Simulation summary

Calculations on Si in −2% strained Ge(001) in the presence of Sb (Δμ = −0.2 eV) with LDA yield an E_surf of 0.595 J m⁻², a surface-clearing potential of -0.658 eV, a mean surface stress of 0.0909 N/m, a distance from a phase boundary of 0.46 eV and an energy change upon segregation ΔE_seg of 0.0561 eV.
Calculations on YTeSe [Immm] with r2SCAN+rVV10, for its lowest face yield a surface energy γ of 0.47 J m⁻² and a work function of 5.04 eV.